DFT results

1. cuprite dicopper oxide: r²SCAN+rVV10 net spin moment 0.00 Bohr magnetons per atom
2. beta-germanium diselenide, O incorporated on the Se sublattice, Wyckoff 4e, fractional coordinates (0.43, 0.17, 0.4), defect formation energy minimized over allowed chemical potentials: r²SCAN+rVV10 with HSE06 band edges formation energy (EF = Eg/2) 0.49 eV
3. ScAl₃ deposited on BeTe(110): r²SCAN with HSE06 band edges (remark: this method failed its lab check) n-type Schottky barrier height 2.17 eV, p-type Schottky barrier height 0.23 eV
4. NH4HF2 (space group Pmna): r²SCAN+rVV10 electron density-of-states effective mass 0.56 m_e, Nc at 300 K 1e+19 per cm³, spacing of the two lowest CBs 2.14 eV, effective mass (holes) 9.9 m_e, hole DOS effective mass 12 m_e, valence-band effective DOS at 300 K 1e+21 per cm³